DFT results

Formula	Space group	System	Method	Result
Ni$_{2}$HfSb(10$\bar{1}$1) slab	#194	spin polarization neglected	r2SCAN meta-GGA	surface energy 0.65 J/m²
Lu(CH$_{3}$ON)$_{2}$(HCO$_{2}$)$_{3}$	#5	-	r2SCAN meta-GGA	elastic constant (C46) 0.9 GPa